{"formula": "LuSeBr", "sg": "Pmmn", "xc": "r2SCAN+rVV10", "hole density of states mass [m_e]": 1.6, "effective density of valence states at 300 K [per cm³]": 4.8e+19, "distance to the next valence band [eV]": 0.11}
{"formula": "calcium monoaluminate", "sg": "P2_1/m", "case": "biaxial ε_∥ = +0.8%, (001) plane", "xc": "r²SCAN", "energy relative to the unstrained cell [meV/atom]": 1.686, "mean in-plane stress, positive in tension [GPa]": 3.232}
{"formula": "RbU(PO4)2", "sg": "P-3m1", "xc": "r2SCAN+U", "field gradient Vzz (Rb) [×10²¹ V/m²]": 3.77, "field gradient's asymmetry (Rb)": 0.00, "quadrupole coupling size (Rb) [MHz]": 12.2, "highest NQR line (Rb) [MHz]": 6.08, "field gradient Vzz (P) [×10²¹ V/m²]": -5.47, "field gradient's asymmetry (P)": 0.00}
{"formula": "FeAl2SnO6", "sg": "P1", "xc": "r2SCAN+U", "Neel temperature [K]": 1.6, "mean field temperature [K]": 3.5, "Curie Weiss temperature [K]": -2.6, "magnon bandwidth [meV]": 0.50, "fastest magnon speed [km/s]": 0.32, "slowest magnon speed [km/s]": 0.06}